Simulation summary

AlAs0.75Sb0.25/In0.5Al0.5As on InP(110) was studied in HSE06 + spin-orbit coupling, where its electron barrier from the first layer into the second equals -0.297 eV, its hole barrier from the first layer into the second equals 0.118 eV, its calculated first layer's gap equals 1.60 eV and its calculated second layer's gap equals 1.42 eV.
the Ga$_{0.6875}$Al$_{0.3125}$Sb/InAs heterojunction grown on AlP$_{0.1875}$Sb$_{0.8125}$(110) was studied in HSE06 + spin-orbit coupling, where its electron barrier from the first layer into the second equals -1.081 eV, its hole barrier from the first layer into the second equals 0.538 eV, its calculated first layer's gap equals 0.877 eV and its calculated second layer's gap equals 0.334 eV.
the GaSb$_{0.8125}$As$_{0.1875}$/InAs heterojunction grown on InAs(110) was studied in HSE06 + spin-orbit coupling, where its electron barrier from the first layer into the second equals -0.626 eV, its hole barrier from the first layer into the second equals 0.549 eV, its calculated first layer's gap equals 0.377 eV and its calculated second layer's gap equals 0.300 eV.
the K$_{0.5}$Ag$_{0.5}$Nb$_{0.5}$Sb$_{0.5}$O$_{3}$/PbZrO$_{3}$ heterojunction grown on NdScO$_{3}$(001) was studied in a dielectric-dependent hybrid + spin-orbit coupling (remark: this method failed a lab check: barrier for electrons), where its electron barrier from the first layer into the second equals 0.155 eV.
the Al$_{0.9375}$Ga$_{0.0625}$As$_{0.0625}$Sb$_{0.9375}$/In$_{0.9375}$Al$_{0.0625}$As$_{0.9375}$Sb$_{0.0625}$ heterojunction grown on GaSb(001) was studied in HSE06 + spin-orbit coupling, where its electron barrier from the first layer into the second equals -1.323 eV, its hole barrier from the first layer into the second equals 0.147 eV, its calculated first layer's gap equals 1.474 eV and its calculated second layer's gap equals 0.298 eV.
the LaLuO3/Pb0.5Ba0.5HfO3 heterojunction grown on Pb0.5Ba0.5HfO3(001) was studied in a dielectric-dependent hybrid + spin-orbit coupling (remark: this method failed a lab check: barrier for electrons), where its electron barrier from the first layer into the second equals -2.093 eV.
the KSb$_{0.5}$Nb$_{0.5}$O$_{3}$/BaTiO$_{3}$ heterojunction grown on SrTiO$_{3}$(001) was studied in a dielectric-dependent hybrid + spin-orbit coupling (remark: this method failed a lab check: barrier for electrons), where its electron barrier from the first layer into the second equals -0.961 eV.
Within HSE06 + spin-orbit coupling, the Al$_{0.25}$In$_{0.75}$As/GaSb heterojunction grown on AlAs$_{0.25}$Sb$_{0.75}$(001) is found to have an electron barrier from the first layer into the second of 0.638 eV, a hole barrier from the first layer into the second of -0.744 eV, a calculated first layer's gap of 0.756 eV and a calculated second layer's gap of 0.650 eV.
Within HSE06 + spin-orbit coupling, the AlP$_{0.625}$As$_{0.375}$/GaP$_{0.4375}$As$_{0.5625}$ heterojunction grown on GaP$_{0.8125}$Sb$_{0.1875}$(001) is found to have an electron barrier from the first layer into the second of 0.533 eV, a hole barrier from the first layer into the second of -0.666 eV, a calculated first layer's gap of 2.046 eV and a calculated second layer's gap of 1.912 eV.
Al0.375Ga0.625Sb/In0.75Ga0.25As on In0.6875Ga0.3125As(001) was studied in HSE06 + spin-orbit coupling, where its electron barrier from the first layer into the second equals -1.118 eV, its hole barrier from the first layer into the second equals 0.593 eV, its calculated first layer's gap equals 0.956 eV and its calculated second layer's gap equals 0.431 eV.
Si0.46875Ge0.53125/Si0.96875Ge0.03125 on Si0.75Ge0.25(001) was studied in HSE06 + spin-orbit coupling, where its electron barrier from the first layer into the second equals -0.323 eV, its hole barrier from the first layer into the second equals 0.414 eV, its calculated first layer's gap equals 0.879 eV and its calculated second layer's gap equals 0.970 eV.
the Ge/Ge$_{0.28125}$Si$_{0.71875}$ heterojunction grown on Si$_{0.375}$Ge$_{0.625}$(001) was studied in HSE06 + spin-orbit coupling, where its electron barrier from the first layer into the second equals -0.479 eV, its hole barrier from the first layer into the second equals 0.588 eV, its calculated first layer's gap equals 0.695 eV and its calculated second layer's gap equals 0.804 eV.